{"formula": "Ag4Br2Cl2F", "sg": "C2/m, #12", "xc": "r2SCAN+rVV10", "size of the Cl NMR quadrupolar coupling CQ [MHz]": 9.62, "highest ν_NQR(Cl) [MHz]": 5.49, "Vzz at the F nucleus [×10²¹ V/m²]": 3.04, "η of the EFG at F": 0.72}
{"formula": "LaNi2Ga2", "sg": "I4/mmm, #139", "xc": "r²SCAN", "size of the Ni NMR quadrupolar coupling CQ [MHz]": 6.97, "highest ν_NQR(Ni) [MHz]": 3.48, "Vzz at the Ga nucleus [×10²¹ V/m²]": -2.95, "η of the EFG at Ga": 0.00, "size of the Ga NMR quadrupolar coupling CQ [MHz]": 12.2, "highest ν_NQR(Ga) [MHz]": 6.10}
{"formula": "LaNiPtGa2", "sg": "P4/nmm", "xc": "r²SCAN", "size of the Ni NMR quadrupolar coupling CQ [MHz]": 14.8, "highest ν_NQR(Ni) [MHz]": 7.41}
{"formula": "CuRuO(AsO4)", "sg": "P-1", "xc": "r²SCAN", "size of the As NMR quadrupolar coupling CQ [MHz]": 33.9, "highest ν_NQR(As) [MHz]": 17.4}
{"formula": "BaNi2Bi2", "sg": "I4/mmm, #139", "xc": "r²SCAN", "size of the Bi NMR quadrupolar coupling CQ [MHz]": 429, "highest ν_NQR(Bi) [MHz]": 71.4}
{"formula": "LuMn4Al8", "sg": "I4/mmm, #139", "xc": "r²SCAN", "size of the Mn NMR quadrupolar coupling CQ [MHz]": 25.4, "highest ν_NQR(Mn) [MHz]": 7.50}
{"formula": "C16H17NO", "sg": "Pc, #7", "xc": "r2SCAN+rVV10", "size of the N NMR quadrupolar coupling CQ [MHz]": 3.50, "highest ν_NQR(N) [MHz]": 2.95}
{"formula": "Rb2NaUI6", "sg": "P2_1/c, #14", "xc": "r2SCAN+U", "size of the Na NMR quadrupolar coupling CQ [MHz]": 0.345, "highest ν_NQR(Na) [MHz]": 0.197}